Compound, Space group, Method, Result
Zn2HgMg2Se5, I-4m2, r2SCAN+rVV10, elastic constant C11 90.4 GPa; elastic constant C12 31.0 GPa; elastic constant C13 49.7 GPa; elastic constant C33 74.9 GPa; elastic constant C44 26.9 GPa; elastic constant C66 11.2 GPa
Fe3Ge4, C2/m, r2SCAN, elastic constant C46 20.4 GPa
BaMn(PO4)2, C2/m, r2SCAN+U, elastic constant C44 50.2 GPa; elastic constant C55 44.3 GPa; elastic constant C66 56.0 GPa; elastic constant C15 -20.5 GPa; elastic constant C25 -14.1 GPa; elastic constant C35 -15.0 GPa
Pt3V2, I4/mmm, r2SCAN, elastic constant C11 461 GPa; elastic constant C12 61.8 GPa; elastic constant C13 153 GPa; elastic constant C33 382 GPa; elastic constant C44 121 GPa; elastic constant C66 61.2 GPa